DFT results

formula, space group, case, method, first-shell Zr bond distance (max.) [angstrom], avg. transverse strain εT [%]
Hf4Zr2FeAs2, Amm2, -3% uniaxial strain along [010], r²SCAN, 2.558, 1.050